amorphous La2O3, W on La's site; HSE06 (remark: this method missed its lab check; a learned potential made the glass); standard deviation over sites of the vertical level above valence band (charge +3 to +2): 0.22 eV; standard deviation over sites of the vertical level above valence band (charge +2 to +3): 0.36 eV; standard deviation over sites of the vertical level above valence band (charge +2 to +1): 0.08 eV; standard deviation over sites of the vertical level above valence band (charge +1 to +2): 0.35 eV; standard deviation over sites of the vertical level above valence band (charge 0 to +1): 0.27 eV; standard deviation over sites of the vertical level above valence band (charge -1 to 0): 0.28 eV
amorphous ScO (atomic ratio Sc:O = 40:60), Ge(Sc); HSE06 (remark: this method missed its lab check; a learned potential made the glass); standard deviation over sites of the vertical level above valence band (charge 0 to +1): 0.21 eV; standard deviation over sites of the vertical level above valence band (charge 0 to -1): 0.23 eV; standard deviation over sites of the vertical level above valence band (charge -1 to 0): 0.17 eV
amorphous YO (atomic ratio Y:O = 40:60), C(Y); HSE06 (remark: this method missed its lab check; a learned potential made the glass); standard deviation over sites of the vertical level above valence band (charge 0 to +1): 1.26 eV; standard deviation over sites of the vertical level above valence band (charge -1 to 0): 0.17 eV
amorphous AlO (atomic ratio Al:O = 40:60), Ce(Al); HSE06 (remark: this method missed its lab check; a learned potential made the glass; only 2 of 6 sites gave a value); standard deviation over sites of the vertical level above valence band (charge -1 to 0): 0.99 eV
amorphous Si3N4, P(N); HSE06 (remark: this method missed its lab check in oxides; a learned potential made the glass; only 3 of 6 sites gave a value); standard deviation over sites of the vertical level above valence band (charge 0 to +1): 0.50 eV; standard deviation over sites of the vertical level above valence band (charge -1 to 0): 0.59 eV
amorphous SiNO (atomic ratio Si:N:O = 40:40:20), Hf(Si); HSE06 (remark: this method missed its lab check in oxides; a learned potential made the glass; only 3 of 6 sites gave a value); standard deviation over sites of the vertical level above valence band (charge 0 to -1): 0.45 eV
amorphous AlHfO (atomic ratio Al:Hf:O = 25:12.5:62.5), N(i); HSE06 (remark: this method missed its lab check; a learned potential made the glass); standard deviation over sites of the vertical level above valence band (charge +1 to 0): 0.45 eV; standard deviation over sites of the vertical level above valence band (charge 0 to +1): 0.28 eV; standard deviation over sites of the vertical level above valence band (charge 0 to -1): 0.67 eV; standard deviation over sites of the vertical level above valence band (charge -1 to 0): 0.38 eV; standard deviation over sites of the vertical level above valence band (charge -2 to -3): 0.30 eV
amorphous AlMgO (atomic ratio Al:Mg:O = 28.6:14.3:57.1), Cl(i); HSE06 (remark: this method missed its lab check; a learned potential made the glass; often inside a band); standard deviation over sites of the vertical level above valence band (charge +1 to 0): 0.25 eV
amorphous HfSiNO (atomic ratio Hf:Si:N:O = 18.2:18.2:18.2:45.5), F(N); HSE06 (remark: this method missed its lab check in oxides; a learned potential made the glass; only 2 of 6 sites gave a value); standard deviation over sites of the vertical level above valence band (charge +1 to 0): 0.10 eV
amorphous SrTiO (atomic ratio Sr:Ti:O = 20:20:60), Cl(i); HSE06 (remark: this method missed its lab check; a learned potential made the glass); standard deviation over sites of the vertical level above valence band (charge 0 to -1): 0.23 eV
amorphous SiNO (atomic ratio Si:N:O = 36.4:18.2:45.5), C(i); HSE06 (remark: this method missed its lab check in oxides; a learned potential made the glass; HSE06 spreads holes too much in silica); standard deviation over sites of the vertical level above valence band (charge +2 to +1): 0.20 eV; standard deviation over sites of the vertical level above valence band (charge +1 to 0): 1.25 eV; standard deviation over sites of the vertical level above valence band (charge 0 to +1): 0.52 eV; standard deviation over sites of the vertical level above valence band (charge 0 to -1): 0.38 eV; standard deviation over sites of the vertical level above valence band (charge -1 to 0): 1.10 eV; standard deviation over sites of the vertical level above valence band (charge -2 to -1): 0.85 eV
amorphous InO (atomic ratio In:O = 40:60), C(O); HSE06 (remark: this method missed its lab check; a learned potential made the glass); standard deviation over sites of the vertical level above valence band (charge -2 to -1): 0.27 eV
amorphous SiO (atomic ratio Si:O = 33.3:66.7), Sr(Si); HSE06 (remark: this method missed its lab check; a learned potential made the glass; HSE06 spreads holes too much in silica); standard deviation over sites of the vertical level above valence band (charge -1 to 0): 0.15 eV; standard deviation over sites of the vertical level above valence band (charge -1 to -2): 0.51 eV; standard deviation over sites of the vertical level above valence band (charge -2 to -1): 0.32 eV
amorphous ZrO2, Ba on Zr's site; HSE06 (remark: this method missed its lab check; a learned potential made the glass; only 3 of 6 sites gave a value); standard deviation over sites of the vertical level above valence band (charge -2 to -1): 0.04 eV
amorphous Ga2O3, La on Ga's site; HSE06 (remark: this method missed its lab check; a learned potential made the glass; only 3 of 6 sites gave a value); standard deviation over sites of the vertical level above valence band (charge +1 to 0): 0.41 eV
amorphous GeO (atomic ratio Ge:O = 33.3:66.7), W(Ge); HSE06 (remark: this method missed its lab check; a learned potential made the glass; only 2 of 6 sites gave a value); standard deviation over sites of the vertical level above valence band (charge 0 to -1): 0.36 eV